Computed values

scandium zirconium nitride Sc2ZrN2 in Immm by r2SCAN -> worst-axis resistivity scaling figure of merit ρ_0 × λ 30.2 ×10⁻¹⁶ Ω m²
La3Cu9Zn2 intermetallic in Immm by r2SCAN -> worst-axis resistivity scaling figure of merit ρ_0 × λ 21.5 ×10⁻¹⁶ Ω m²
Co6Al5Si in Cmmm by r2SCAN -> worst-axis resistivity scaling figure of merit ρ_0 × λ 38.2 ×10⁻¹⁶ Ω m²
La5Pb3Sb in P63/mcm by r2SCAN -> worst-axis resistivity scaling figure of merit ρ_0 × λ 193 ×10⁻¹⁶ Ω m²
Fe4GeAs3 in Pm by r2SCAN -> worst-axis resistivity scaling figure of merit ρ_0 × λ 59.1 ×10⁻¹⁶ Ω m²
neptunium cobalt carbide NpCoC2 in Amm2 by r2SCAN -> worst-axis resistivity scaling figure of merit ρ_0 × λ 94.2 ×10⁻¹⁶ Ω m²
Mn2Zn6Ga in Fmmm by r2SCAN -> worst-axis resistivity scaling figure of merit ρ_0 × λ 17.2 ×10⁻¹⁶ Ω m²
lanthanum silver silicide LaAg2Si2 in I4/mmm by r2SCAN -> worst-axis resistivity scaling figure of merit ρ_0 × λ 21.5 ×10⁻¹⁶ Ω m²
D022-Ga3Ti by r2SCAN -> worst-axis resistivity scaling figure of merit ρ_0 × λ 15.1 ×10⁻¹⁶ Ω m²
Y5InGa2 in I4/mcm by r2SCAN -> worst-axis resistivity scaling figure of merit ρ_0 × λ 79.6 ×10⁻¹⁶ Ω m², spin polarization of the current -11 %
Ti10Si3As3 in P-62m by r2SCAN -> worst-axis resistivity scaling figure of merit ρ_0 × λ 41.3 ×10⁻¹⁶ Ω m²
barium magnesium platinum germanide Ba2MgPt3Ge4 in P-4m2 by r2SCAN -> worst-axis resistivity scaling figure of merit ρ_0 × λ 24.9 ×10⁻¹⁶ Ω m²
Y2NiRh2 intermetallic in Immm by r2SCAN -> worst-axis resistivity scaling figure of merit ρ_0 × λ 26.1 ×10⁻¹⁶ Ω m²
LaCoNi2Ga4 intermetallic in R-3m by r2SCAN -> worst-axis resistivity scaling figure of merit ρ_0 × λ 31.6 ×10⁻¹⁶ Ω m²
titanium chromium silicide Ti4CrSi3 in I4/mcm by r2SCAN -> worst-axis resistivity scaling figure of merit ρ_0 × λ 34.5 ×10⁻¹⁶ Ω m²
rubidium rhodium iridium antimonide RbRhIrSb2 in I-4m2 by r2SCAN+rVV10 -> worst-axis resistivity scaling figure of merit ρ_0 × λ 90.1 ×10⁻¹⁶ Ω m²
NiBi2 intermetallic in C2/m by r2SCAN -> worst-axis resistivity scaling figure of merit ρ_0 × λ 25.6 ×10⁻¹⁶ Ω m²
LaY2PuS4 in P2/m by r2SCAN -> worst-axis resistivity scaling figure of merit ρ_0 × λ 27.9 ×10⁻¹⁶ Ω m²
Y4Pt2Ga5 intermetallic in P2/m by r2SCAN -> worst-axis resistivity scaling figure of merit ρ_0 × λ 23.7 ×10⁻¹⁶ Ω m²
calcium nickel plutonium sulfide CaNiPuS3 in Cmcm by r2SCAN -> worst-axis resistivity scaling figure of merit ρ_0 × λ 336 ×10⁻¹⁶ Ω m², spin polarization of the current 100 %
Zr2RhZn2In6 intermetallic in P4/mmm by r2SCAN -> worst-axis resistivity scaling figure of merit ρ_0 × λ 23.2 ×10⁻¹⁶ Ω m²
La2RhAu3Sn4 in P-4m2 by r2SCAN -> worst-axis resistivity scaling figure of merit ρ_0 × λ 23.8 ×10⁻¹⁶ Ω m²
La2IrIn intermetallic in P4/mmm by r2SCAN -> worst-axis resistivity scaling figure of merit ρ_0 × λ 28.6 ×10⁻¹⁶ Ω m²
AgPdSnSe4 in Imma by r2SCAN -> worst-axis resistivity scaling figure of merit ρ_0 × λ 41.3 ×10⁻¹⁶ Ω m²